When the (110) facet of Ti$_{4}$CrN$_{5}$ (I4/mmm, tetragonal) (8.4-Å-thick slab) is calculated with DFT (LDA) (remark: not the ground state), the net magnetic moment is 0.27 μB per atom.
When BaGa$_{3}$SbO$_{5}$ (P$\bar{1}$, triclinic) is calculated with DFT-r2SCAN, the volume is 15.9 Å³ per atom.
We ran r²SCAN+rVV10 on C$_{14}$H$_{11}$ClN$_{2}$OS (P$\bar{1}$, triclinic) and found that its nearest neighbours (H–N) is 1.02 Å, its nearest neighbours (C–H) is 1.08 Å, its nearest neighbours (C–O) is 1.24 Å, its nearest neighbours (C–N) is 1.34 Å, its nearest neighbours (C–C) is 1.38 Å and its nearest neighbours (C–S) is 1.67 Å.
We ran DFT-HSE06 on ErNiO$_{3}$ perovskite (P2$_{1}$/c, monoclinic) (remark: 4f levels left out) and found that its calculated least direct gap is 1.35 eV.
We ran DFT-r2SCAN on a (010)-oriented slab of Cu$_{2}$SiS$_{3}$ (~11 Å thick, indexed on the ordered crystal's axes) and found that its electron affinity is 4.18 eV.
When Fe3Rh2 (P4/mmm) is calculated with DFT-r2SCAN, the resistivity times mean free path along worst axis is 21.2 ×10⁻¹⁶ Ω m² and the spin polarisation of current is 78 %.
When ordered In$_{0.75}$Ga$_{0.25}$As$_{0.25}$P$_{0.25}$Sb$_{0.5}$ (Cm, monoclinic) ((001)-plane biaxial strain: -0.5%) is calculated with PET-OMAD-S (machine-learned potential), the energy relative to the unstrained cell is 0.345 meV/atom and the mean in-plane stress, positive in tension is -0.396 GPa.
When TaTiCo3Cu (R3m) (+2.4% uniaxial strain along [0001]) is calculated with DFT-PBEsol, the volume is 12.4 Å³ per atom.